DFT results

r²SCAN gives hafnium manganese nitride (Hf3MnN) (#63) a conventional cell volume of 310.4 Å³ and a number of atoms in the cell of 20.